{"formula": "Bi₂Al₄O₉", "sg": "No. 55", "case": "bismuth interstitial", "xc": "r²SCAN with HSE06 band edges", "remark": "further charges may be stable", "unpaired-spin count for q = +3": 0.00, "unpaired-spin count for q = +2": 1, "unpaired-spin count for q = +1": 0.00}
{"formula": "Ba₂CaUO₆", "sg": "No. 14", "xc": "DFT-LDA", "enthalpy of formation [eV/atom]": -3.4, "experiment": "Ba2CaUO6 (perovskite type): formation enthalpy = -3295.8 kJ/mol (298.15 K, solution calorimetry)"}
{"formula": "Cu₃Au(111)/Zr-terminated CaZrO₃(010) interface", "xc": "r²SCAN+rVV10", "remark": "this method failed a lab check: a work of adhesion's change between two substrates", "ideal work of separation (W_sep) [J/m^2]": 1.13, "work of adhesion Wad (at most 2γ_metal) [J/m^2]": 1.13, "wetting angle [°]": 108}
{"formula": "CrAs2", "sg": "P-6m2", "xc": "MACE-MPA-0 (machine-learned potential)", "remark": "doubtful: it relaxed to a cell whose proportions differ from the given one's by over 8%; without LO-TO splitting", "highest phonon wavenumber at q = 0 (without LO–TO splitting) [cm⁻¹]": 191}
{"formula": "Mg₃V₄(PO₄)₆", "sg": "No. 2", "xc": "r²SCAN+U shifted to the HSE06 gap", "optical absorption edge at 1 μm⁻¹ (direct transitions only) [eV]": 3.28, "calculated excess of the optical onset over the energy gap [eV]": 0.00, "optical absorption edge at 10 μm⁻¹ (direct transitions only) [eV]": 4.91, "α_direct at λ = 589 nm [per μm]": 0.00, "ideal solar cell efficiency η (thickness L = 0.5 μm, direct absorption) [%]": 1.5}
{"formula": "AgZn5Al4", "sg": "C2/m", "xc": "r2SCAN meta-GGA", "shortest Zn–Zn bond length [Å]": 2.69, "nearest-neighbour Zn–Al distance [Å]": 2.70, "nearest-neighbour Ag–Al distance [Å]": 2.76}
{"formula": "Na3MnIn3O8", "sg": "R-3m", "xc": "r²SCAN+U shifted to the HSE06 gap", "static index of refraction (electronic only)": 1.93, "high-frequency relative permittivity": 3.73, "n(589 nm)": 1.99, "optical anisotropy Δn in the long-wavelength limit": 0.149, "Δn at 589 nm": 0.171, "νd": 21}
{"formula": "Sr₃AuAl₃Si₂", "sg": "No. 189", "xc": "r2SCAN meta-GGA", "nearest-neighbour Al–Si distance [Å]": 2.83, "nearest-neighbour Au–Al distance [Å]": 2.85, "nearest-neighbour Sr–Au distance [Å]": 3.08}
{"formula": "TiHfNi", "sg": "Fmmm", "case": "on the lattice of TiTaNi", "xc": "AM05", "mean density of states in a window of roughly ±0.2 eV centred on EF [states/eV per atom]": 1.104}
{"formula": "Fr₂TlGaF₆", "sg": "No. 225", "xc": "r2SCAN meta-GGA", "average electron effective mass [mₑ]": 1.40}
{"formula": "Li₇TaO₆", "sg": "No. 146", "case": "nickel substituting for lithium, site 9b, x/a = 0.02, y/b = 0.73, z/c = 0.56", "xc": "DD-RSH-CAM", "remark": "further charges may be stable", "(+3/+2) CTL above the VBM [eV]": 0.71, "(+3/+2) CTL below the CBM [eV]": 7.47, "(+2/+1) CTL above the VBM [eV]": 1.05, "(+2/+1) CTL below the CBM [eV]": 7.13, "(+1/0) CTL above the VBM [eV]": 5.98, "(+1/0) CTL below the CBM [eV]": 2.20}
{"formula": "CaPtAs", "sg": "No. 26", "case": "(110) surface plane, d_slab = 7.8 Å", "xc": "HSE06 hybrid DFT", "calculated direct band gap [eV]": 0.508}